Simulation summary

formula, symmetry, case, method, remark, result
In9 Sc2 Y1, P4/mmm, -, r²SCAN, -, B_0 63 GPa
Al1 Fe2 Si1, P4/mmm, -, r²SCAN, -, C11 383 GPa; C12 167 GPa; C13 153 GPa; C33 383 GPa; C44 162 GPa; C66 159 GPa
Ir4 Ni1 W5, P21/m, -, "Meep, on r2SCAN", -, wire-grid extinction ratio (ER) at λ = 365 nm 45.8 dB; pass-axis transmittance of the wire grid at 365 nm 61 %
MgZn2S2Se, I-4m2, -, LDA, -, G_Hill 24.08 GPa; VRH-averaged elastic modulus E 65.48 GPa; second-order elastic constant C11 119.8 GPa; second-order elastic constant C12 44.63 GPa; second-order elastic constant C13 68.30 GPa
Ag1 Rb1 Se4, P212121, "iodine substituting for selenium (I(Se)), site 4a at 0.19 0.86 0.1", r2SCAN+rVV10 with HSE06 band edges, -, photoluminescence linewidth at 300 K for recombination of a valence-band hole with the defect in charge state -1 0.37 eV
Rh2CuGa, P4/mmm, -, r²SCAN, -, modulus of rigidity 75.2 GPa; Young's modulus 202 GPa; Poisson coefficient 0.34; ρ_calc 10.8 g/cm3; bulk modulus under hydrostatic loading 215 GPa; universal elastic anisotropy index 1.7
Al1 Au1 Sr2, P21/m, -, r²SCAN, -, C11 59.3 GPa; C12 28.7 GPa; C13 22.0 GPa; C22 53.5 GPa; C23 23.9 GPa; C33 54.7 GPa
TeO2, Ima2, "S substituting for O (site 2 of 3), 1 in 32", MS1, doubtful: it includes the strain energy of another functional's geometry, substitutional energy 2.43 eV
Au1 Ga1 Sr1, Imm2, -, r²SCAN, -, C44 29.5 GPa; C55 28.8 GPa; C66 22.4 GPa
Mg1 Se2 Sn1, Pmmn, -, r2SCAN+rVV10, doubtful, strong-absorption edge at α = 10 × 10⁴ cm⁻¹ 1.409 eV; optical extinction coefficient at a wavelength of 589 nm 1.945
As4 K6 Mg3 S12, P-43m, (110) facet, r²SCAN, perhaps lowered by a distortion, surface energy γ 0.21 J m-2
PtF3, R-3, -, r²SCAN, -, mean Bader atomic volume of platinum 14.6 Å3; mean Bader atomic volume of fluorine 13.0 Å3
Hf4 In1 Sn1, Cmmm, -, r²SCAN, -, electron count per formula unit in the interstitial region 0.27
Heusler Fe2VAl, -, at 600 K, r²SCAN, -, cubic anharmonicity of the forces at classical thermal amplitudes as a percentage of the harmonic term 13; % of heat-carrying phonon scattering from 4ph processes 13; percent of lattice heat conduction due to interband phonon tunneling 0.00
F-43m CdSe(110) on Ia-3 Tm2O3(110), -, -, r2SCAN+rVV10 with HSE06 band edges, 4f levels left out, VBO (film relative to the substrate) 1.61 eV; CBO (film relative to the substrate) -2.64 eV
Ga2 Sc1 Y2, P4/mbm, -, PBEsol, -, cell parameter a 7.393 Å; lattice parameter c 4.213 Å